We ran GGA-PBEsol on Sn2SSe (Pmn21, #31) and found that its volume of the conventional unit cell (8 atoms) is 198.5 Å³.

When Cr2Co3Ni3S8 (F222, #22) is calculated with r²SCAN (remark: doubtful), the volume of the conventional unit cell is 1129 Å³ and the number of atoms in the cell is 64.

We ran optB88-vdW on NbMoS4 (Pm) and found that its volume of the conventional unit cell is 113.9 Å³ and its number of atoms in the cell is 6.

We ran GGA-PBEsol on SrCa5Se6 (C2/m) and found that its volume of the conventional unit cell (Z = 2) is 624.2 Å³.

When WAg (Cmme, #67) is calculated with GGA-PBEsol, the volume of the conventional unit cell is 129.2 Å³ and the number of atoms in the cell is 8.

We ran r²SCAN+U+rVV10 on CrWCl6 (P-31m) and found that its volume of the conventional unit cell (8 atoms) is 195.6 Å³ and its volume per atom is 24.45 Å³.

When CaCoAuSi2 (I-4m2, #119) is calculated with HSEsol (remark: doubtful), the volume of the conventional unit cell (10 atoms) is 169.8 Å³ and the volume per atom is 16.98 Å³.

We ran r²SCAN+rVV10 on Pd8AuSn2 (Immm, #71) and found that its volume of the conventional unit cell is 359.5 Å³ and its number of formula units Z is 2.